r²SCAN run on La3CuAl4 (Pmmn, #59) finished: spectral extent of optical hyperbolicity = 0.00 eV, interband ε_2 averaged over 800–2500 nm = 39
r²SCAN run on Eu2TiO5 (Pnma) finished: rms vibrational amplitude of Eu in the a direction at 298 K = 0.068 angstrom, u_rms(Eu) along b at 298 K = 0.061 angstrom, u_rms,∥c(Eu, 298 K) = 0.070 angstrom, rms vibrational amplitude of Ti in the a direction at 298 K = 0.062 angstrom, u_rms(Ti) along b at 298 K = 0.064 angstrom, u_rms,∥c(Ti, 298 K) = 0.064 angstrom